{"formula": "beta-Mg₃As₂", "sg": "P-3m1", "xc": "LDA", "conventional cell volume (Z = 1) [Å³]": 102.1}
{"formula": "tetragonal NaScF₄", "sg": "I4₁/a", "xc": "r2SCAN", "volume of the conventional unit cell (Z = 4) [Å³]": 282.5, "volume per atom [Å³]": 11.77}
{"formula": "CsYTe2", "sg": "Cmcm", "xc": "MACE-MPA-0 (machine-learned potential)", "unit-cell volume (Z = 4) [Å³]": 644.3}
{"formula": "(NH4)8Zr(TeBr6)3Br6", "sg": "Pm-3m", "xc": "HSE06+D3", "conventional cell volume (Z = 1) [Å³]": 1178, "volume per atom [Å³]": 17.32}
{"formula": "monoclinic CuPb₂As₃", "sg": "Cc", "xc": "r2SCAN", "cell volume V (24 atoms) [Å³]": 658.9, "volume per atom [Å³]": 27.46}
{"formula": "tetragonal W₄MoAl", "sg": "P4/mmm", "xc": "OFR2", "volume of the unit cell [Å³]": 92.96, "number of atoms in the cell": 6}
{"formula": "tetragonal LiIrSn₄", "sg": "I4/mcm", "xc": "r2SCAN", "cell volume V (Z = 4) [Å³]": 499.7}
{"formula": "Mg3SnSe4", "sg": "Pm-3m", "xc": "MACE-MPA-0 (machine-learned potential)", "unit-cell volume [Å³]": 183.6, "number of formula units Z": 1}
{"formula": "orthorhombic AgCuSn₂", "sg": "Pnnm", "xc": "PBE", "conventional cell volume [Å³]": 172.4, "number of formula units Z": 2, "volume per atom [Å³]": 21.55}
{"formula": "tetragonal SrNi₂Si₂N", "sg": "I4/mmm", "xc": "r2SCAN", "cell volume [Å³]": 173.4, "number of atoms in the cell": 12}
{"formula": "PbHg3S3Te", "sg": "R3m", "xc": "r2SCAN", "cell volume (hexagonal axes, 24 atoms) [Å³]": 723.5}
{"formula": "trigonal Hf₂Si₃C₅", "sg": "P3m1", "xc": "r2SCAN", "unit cell volume (Z = 1) [Å³]": 125.2}
{"formula": "BaPtAl6", "sg": "P4/mmm", "xc": "PET-OMAD-S (machine-learned potential)", "conventional cell volume (Z = 1) [Å³]": 163.1}
{"formula": "rhombohedral ordered Cd₀.₂Zn₀.₈Te", "sg": "R3m", "xc": "HSE06", "cell volume (hexagonal axes, 30 atoms) [Å³]": 906.8}
{"formula": "rhombohedral BaAl₂SnO₆", "sg": "R32", "xc": "MACE-MPA-0 (machine-learned potential)", "cell volume (hexagonal axes, 30 atoms) [Å³]": 348.8}
{"formula": "Sr15CaIn16O40", "sg": "P1", "xc": "r2SCANh", "cell volume V [Å³]": 1109, "number of formula units Z": 1}